First-principles data

We ran GAM on the (110) face of cubic ZrAu₂Ga intermetallic (Fm3̄m) (4.6 Å thick film) and found that its theoretical bandgap is 0.00 eV. When tetragonal calcium gold zinc silicide (Ca₂AuZn₄Si₃) (P4̄m2) is calculated with r²SCAN, the lightness (L*) is 73, the a* value is -1, the yellowness (b*) is -7 and the CIELAB chroma C* is 7. When tetragonal uranium bismuth telluride (UBiTe) (P4/nmm) is calculated with PBEsol+SOC, the theoretical bandgap is 0.00 eV. When tetragonal lithium gold gallium selenide (LiAuGa₂Se₄) (I4̄) is calculated with r²SCAN, the conduction-band effective mass is 0.15 m_0. We ran PET-OMat-S (machine-learned potential) on tetragonal WCuNi₂ intermetallic (I4̄m2) and found that its bulk elastic modulus is 220 GPa. When the (110) face of tetragonal Co₃CuAl₄ intermetallic (P4/mmm) (4.0 Å thick film) is calculated with BEEF-vdW (remark: doubtful: it includes the strain energy of another functional's geometry), the surface energy γ is 2.04 J/m^2. When hole carriers in orthorhombic palladium disulfide (Pbca) is calculated with r2SCAN + SOC (remark: The undoped crystal's own electrons and holes change the coefficient by 10 μV/K or more up to 10¹⁹ per cm³ at 300 K, up to 10²⁰ at 600 K and up to 10²⁰ at 900 K, and the second set's often at heavier doping and lower temperature too. Those values, of which some even have their sign reversed, hang on the gap, and on giving electrons and holes the same relaxation time. r2SCAN usually makes a gap too narrow. HSE06 gives these bands a gap of 0.86 eV), the S at carrier concentration 1e+18 cm⁻³ and T = 300 K is -36 μV K⁻¹, the S at carrier concentration 1e+19 cm⁻³ and T = 300 K is 89 μV K⁻¹, the S at carrier concentration 1e+20 cm⁻³ and T = 300 K is 119 μV K⁻¹ and the S at carrier concentration 1e+21 cm⁻³ and T = 300 K is 27 μV K⁻¹. We ran r²SCAN on orthorhombic Nb₃BP (Cmcm) and found that its ε″ (interband, 3 eV) is 18 and its ε″ (interband, 5 eV) is 11. We ran rev-vdW-DF2 on monoclinic ordered NiTe₀.₂₅S₀.₂₅Se₁.₅ (Cm) and found that its cell volume per atom is 18.2 Å^3/atom. We ran r²SCAN on monoclinic strontium magnesium cadmium fluoride (SrMgCd₂F₈) (P2/m) and found that its average Sr Bader charge is 1.72 e, its average Mg Bader charge is 1.80 e, its average Cd Bader charge is 1.51 e and its average F Bader charge is -0.82 e. When a neutral Au vacancy defect in tetragonal silver gold indium antimonide (AgAu₂InSb₂) (P4̄m2) (24-atom cell, μ_i = μ_i(pure element)) is calculated with HSE (remark: doubtful: it includes the strain energy of another functional's geometry), the formation energy is 0.54 eV. We ran r2SCAN+rVV10 on TiSi(110) [Pnma]/K₃Bi(101̄1) [P6₃/mmc] (remark: this method failed a lab check: work of separation) and found that its work of separation W_sep is 0.80 J/m^2. When P6/mmm LaZn5(0001) on Fm-3m ZrO2(111) is calculated with r2SCAN+rVV10, the minimum interfacial distance is 2.35 Å and the potential step due to the interface dipole is 0.39 eV. When cubic HfPtCuZn intermetallic (F4̄3m) is calculated with rSCAN (remark: doubtful: it includes the strain energy of another functional's geometry), the E_form is -0.61 eV per atom. When the (010) face of monoclinic barium silver bismuth telluride (BaAgBiTe₃) (P2₁/m) (4.5 Å thick film) is calculated with HSE, the surface EA is 3.19 eV. When Sr6AgN (C2/m) is calculated with r2SCAN+rVV10, the stiffness matrix element C11 is 42.9 GPa, the stiffness matrix element C12 is 12.0 GPa, the stiffness matrix element C13 is 15.1 GPa, the stiffness matrix element C22 is 29.4 GPa, the stiffness matrix element C23 is 4.5 GPa and the stiffness matrix element C33 is 38.4 GPa.